Compound  Space group  Method  Magnetic moment [μB per formula unit]
tetragonal LiB5O2N4  P-4m2, tetragonal  DFT (r2SCAN)  0.00
Rb3AuC4  R-3m  DFT (r2SCAN)  0.00
CaMg2Cl6  P-31m  DFT (r2SCAN)  0.00
Cu2ZnSiSe4  Pmn21  hybrid DFT (HSE06)  0.00